r2SCAN run on cubic BaCa3Cu [Pm-3m, no. 221] finished: plasma frequency = 2.79 eV, rms Fermi velocity = 4.33 ×10⁵ m/s, resistivity times mean free path = 28.6 ×10⁻¹⁶ Ω m², spin polarisation of current = 22 %
r2SCAN run on Ca2PtAlO6 [P21/c] finished: plasma frequency = 1.80 eV, rms Fermi velocity = 1.85 ×10⁵ m/s, resistivity times mean free path = 30.5 ×10⁻¹⁶ Ω m², lowest plasma frequency = 1.77 eV, highest plasma frequency = 1.84 eV, resistivity times mean free path along best axis = 29.1 ×10⁻¹⁶ Ω m²
r2SCAN run on orthorhombic Ca2ZnSn [Amm2, no. 38] finished: plasma frequency = 2.91 eV, rms Fermi velocity = 4.39 ×10⁵ m/s, resistivity times mean free path = 27.0 ×10⁻¹⁶ Ω m², lowest plasma frequency = 2.60 eV, highest plasma frequency = 3.09 eV, resistivity times mean free path along best axis = 23.2 ×10⁻¹⁶ Ω m²
r2SCAN run on tetragonal Ca2TiPt3Ge4 [P-4m2, no. 115] finished: plasma frequency = 3.58 eV, rms Fermi velocity = 4.79 ×10⁵ m/s, resistivity times mean free path = 19.3 ×10⁻¹⁶ Ω m², lowest plasma frequency = 1.83 eV, highest plasma frequency = 4.19 eV, resistivity times mean free path along best axis = 14.4 ×10⁻¹⁶ Ω m²
r2SCAN run on tetragonal MnNi9Si2 [P4/mmm, no. 123] finished: plasma frequency = 3.26 eV, rms Fermi velocity = 2.59 ×10⁵ m/s, resistivity times mean free path = 15.4 ×10⁻¹⁶ Ω m², lowest plasma frequency = 3.14 eV, highest plasma frequency = 3.31 eV, resistivity times mean free path along best axis = 15.2 ×10⁻¹⁶ Ω m²
r2SCAN run on orthorhombic Mn6CoRu5 [Immm, no. 71] finished: plasma frequency = 4.05 eV, rms Fermi velocity = 3.78 ×10⁵ m/s, resistivity times mean free path = 12.7 ×10⁻¹⁶ Ω m², lowest plasma frequency = 3.97 eV, highest plasma frequency = 4.18 eV, resistivity times mean free path along best axis = 11.9 ×10⁻¹⁶ Ω m²
r2SCAN run on orthorhombic Sc6AgTe2 [Pnma, no. 62] finished: plasma frequency = 1.76 eV, rms Fermi velocity = 1.84 ×10⁵ m/s, resistivity times mean free path = 32.8 ×10⁻¹⁶ Ω m², lowest plasma frequency = 0.80 eV, highest plasma frequency = 2.76 eV, resistivity times mean free path along best axis = 14.2 ×10⁻¹⁶ Ω m²
r2SCAN run on orthorhombic Nb5Si [Cmmm, no. 65] finished: plasma frequency = 3.65 eV, rms Fermi velocity = 3.49 ×10⁵ m/s, resistivity times mean free path = 14.2 ×10⁻¹⁶ Ω m², lowest plasma frequency = 3.32 eV, highest plasma frequency = 4.22 eV, resistivity times mean free path along best axis = 11.2 ×10⁻¹⁶ Ω m²
r2SCAN+rVV10 run on monoclinic Ba2PtAs2 [C2/m, no. 12] finished: plasma frequency = 2.20 eV, rms Fermi velocity = 3.74 ×10⁵ m/s, resistivity times mean free path = 44.1 ×10⁻¹⁶ Ω m², lowest plasma frequency = 0.82 eV, highest plasma frequency = 3.45 eV, resistivity times mean free path along best axis = 21.1 ×10⁻¹⁶ Ω m²
r2SCAN+rVV10 run on monoclinic HgBiSb [C2/m, no. 12] finished: plasma frequency = 4.72 eV, rms Fermi velocity = 9.96 ×10⁵ m/s, resistivity times mean free path = 24.6 ×10⁻¹⁶ Ω m², lowest plasma frequency = 3.07 eV, highest plasma frequency = 6.77 eV, resistivity times mean free path along best axis = 13.9 ×10⁻¹⁶ Ω m²
r2SCAN run on tetragonal MoFeCo6 [P4/mmm, no. 123] finished: plasma frequency = 3.88 eV, rms Fermi velocity = 2.62 ×10⁵ m/s, resistivity times mean free path = 10.2 ×10⁻¹⁶ Ω m², lowest plasma frequency = 3.80 eV, highest plasma frequency = 4.03 eV, resistivity times mean free path along best axis = 9.33 ×10⁻¹⁶ Ω m²
r2SCAN run on orthorhombic LiBa2Ag4Al5 [Amm2, no. 38] finished: plasma frequency = 2.81 eV, rms Fermi velocity = 4.15 ×10⁵ m/s, resistivity times mean free path = 27.6 ×10⁻¹⁶ Ω m², lowest plasma frequency = 2.71 eV, highest plasma frequency = 2.98 eV, resistivity times mean free path along best axis = 23.7 ×10⁻¹⁶ Ω m²
r2SCAN run on monoclinic Ca8Pd2Sn [C2/m, no. 12] finished: plasma frequency = 2.40 eV, rms Fermi velocity = 3.72 ×10⁵ m/s, resistivity times mean free path = 33.4 ×10⁻¹⁶ Ω m², lowest plasma frequency = 1.94 eV, highest plasma frequency = 2.73 eV, resistivity times mean free path along best axis = 26.1 ×10⁻¹⁶ Ω m²
r2SCAN run on rhombohedral Y8GeP3Se4 [R-3m, no. 166] finished: plasma frequency = 4.23 eV, rms Fermi velocity = 7.40 ×10⁵ m/s, resistivity times mean free path = 21.1 ×10⁻¹⁶ Ω m², lowest plasma frequency = 3.77 eV, highest plasma frequency = 4.44 eV, resistivity times mean free path along best axis = 19.6 ×10⁻¹⁶ Ω m²
r2SCAN run on Ta4CoZn [P4/mcc] finished: plasma frequency = 3.19 eV, rms Fermi velocity = 2.81 ×10⁵ m/s, resistivity times mean free path = 15.0 ×10⁻¹⁶ Ω m², lowest plasma frequency = 3.10 eV, highest plasma frequency = 3.36 eV, resistivity times mean free path along best axis = 13.2 ×10⁻¹⁶ Ω m²
r2SCAN run on orthorhombic CaPdSi [Pnma, no. 62] finished: plasma frequency = 4.10 eV, rms Fermi velocity = 5.01 ×10⁵ m/s, resistivity times mean free path = 15.9 ×10⁻¹⁶ Ω m², lowest plasma frequency = 3.53 eV, highest plasma frequency = 4.70 eV, resistivity times mean free path along best axis = 12.7 ×10⁻¹⁶ Ω m²
r2SCAN+rVV10 run on tetragonal Pr2Bi [I4/mmm, no. 139] finished: plasma frequency = 2.91 eV, rms Fermi velocity = 3.69 ×10⁵ m/s, resistivity times mean free path = 24.4 ×10⁻¹⁶ Ω m², lowest plasma frequency = 1.88 eV, highest plasma frequency = 3.31 eV, resistivity times mean free path along best axis = 19.9 ×10⁻¹⁶ Ω m²
r2SCAN run on rhombohedral Hf4CN3 [R-3m, no. 166] finished: plasma frequency = 7.22 eV, rms Fermi velocity = 9.56 ×10⁵ m/s, resistivity times mean free path = 9.53 ×10⁻¹⁶ Ω m², lowest plasma frequency = 6.31 eV, highest plasma frequency = 7.63 eV, resistivity times mean free path along best axis = 8.68 ×10⁻¹⁶ Ω m²
r2SCAN run on Y4AuSeS2 [P2/m] finished: plasma frequency = 3.21 eV, rms Fermi velocity = 4.08 ×10⁵ m/s, resistivity times mean free path = 21.0 ×10⁻¹⁶ Ω m², lowest plasma frequency = 2.75 eV, highest plasma frequency = 3.60 eV, resistivity times mean free path along best axis = 17.4 ×10⁻¹⁶ Ω m²
r2SCAN run on trigonal La3ScAl8 [P3m1, no. 156] finished: plasma frequency = 3.25 eV, rms Fermi velocity = 3.66 ×10⁵ m/s, resistivity times mean free path = 18.6 ×10⁻¹⁶ Ω m², lowest plasma frequency = 3.16 eV, highest plasma frequency = 3.44 eV, resistivity times mean free path along best axis = 16.4 ×10⁻¹⁶ Ω m²
r2SCAN run on orthorhombic Sr3Ca4Au4 [Immm, no. 71] finished: plasma frequency = 3.11 eV, rms Fermi velocity = 3.96 ×10⁵ m/s, resistivity times mean free path = 22.7 ×10⁻¹⁶ Ω m², lowest plasma frequency = 2.98 eV, highest plasma frequency = 3.24 eV, resistivity times mean free path along best axis = 21.3 ×10⁻¹⁶ Ω m²
r2SCAN run on LaIrGeP [P4/nmm] finished: plasma frequency = 3.06 eV, rms Fermi velocity = 4.63 ×10⁵ m/s, resistivity times mean free path = 25.1 ×10⁻¹⁶ Ω m², lowest plasma frequency = 2.95 eV, highest plasma frequency = 3.11 eV, resistivity times mean free path along best axis = 24.9 ×10⁻¹⁶ Ω m²
r2SCAN run on orthorhombic ZrRhGe [Pnma, no. 62] finished: plasma frequency = 2.94 eV, rms Fermi velocity = 3.03 ×10⁵ m/s, resistivity times mean free path = 17.9 ×10⁻¹⁶ Ω m², lowest plasma frequency = 2.54 eV, highest plasma frequency = 3.29 eV, resistivity times mean free path along best axis = 15.3 ×10⁻¹⁶ Ω m²
r2SCAN run on Sc2IrAl8 [P4/mmm] finished: plasma frequency = 4.50 eV, rms Fermi velocity = 6.63 ×10⁵ m/s, resistivity times mean free path = 17.8 ×10⁻¹⁶ Ω m², lowest plasma frequency = 3.36 eV, highest plasma frequency = 4.97 eV, resistivity times mean free path along best axis = 15.3 ×10⁻¹⁶ Ω m²